Ru$_{3}$Ta$_{2}$Ca (space group P$\bar{3}$m1), spin-orbit: if heavy
functional: Ziman's formula (on r²SCAN's electron-phonon coupling, with PBEsol's spin-orbit correction)
phonon-limited TCR at 300 K (r2SCAN, including any SOC correction): 0.361 % per K